crystal, space group, functional, remark, result
FrO4Re, I41/a, HSE, -, calculated minimum vertical gap between the valence and conduction bands 5.96 eV; calculated electronic band gap Eg with SOC included 5.83 eV; calculated lowest direct bandgap including spin-orbit interaction 5.83 eV
At3PZn3, Pm, r²SCAN+rVV10, -, mean Bader charge on zinc atoms 0.65 e; mean Bader charge on phosphorus atoms -0.85 e; mean Bader charge on astatine atoms -0.37 e
Ba2Ru2Ge2C, C2/m, r²SCAN, "metallic, and in good metals electrons carry most of the heat", B/G 1.82; longitudinal speed of sound 4.00 km/s; speed of sound (transverse waves) 2.25 km/s; average elastic wave velocity vm 2.50 km/s; θD 262 K; lower limit of lattice thermal conductivity 0.58 W/mK
ordered Cs0.5Li0.5ZnBr3, P1, r²SCAN+rVV10, -, calculated band-gap energy 4.26 eV